Task: estimate the r2SCAN+rVV10 result for amorphous (SnO2)0.851(Ga2O3)0.149 (remark: a learned potential made the glass).
Answer: density ρ 6.419 g/cm^3, Young modulus 143.595 GPa, average cation coordination number 5.700, average distance between bonded atoms 2.037 Å and formation energy per atom -1.804 eV/atom

Q: What does r²SCAN give for B2 ScRh [Pm-3m]?
A: The density ρ is 7.42 g/cm^3, the E_coh is 5.81 eV/atom and the DOS(EF) is 0.272 per eV per atom.

Task: estimate the r2SCAN+rVV10 result for amorphous Ge34As32Te34 (remark: a learned potential made the glass).
Answer: density ρ 5.196 g/cm^3, Young modulus 27.966 GPa, mean coordination number ⟨r⟩ 3.000, average distance between bonded atoms 2.574 Å and formation energy per atom 0.083 eV/atom

Task: estimate the r²SCAN result for Y3MgSn2 [Pmc21].
Answer: density ρ 5.33 g/cm^3, energy above the convex hull of competing phases 73 meV per atom, E_coh 4.11 eV/atom and DOS(EF) 0.56 per eV per atom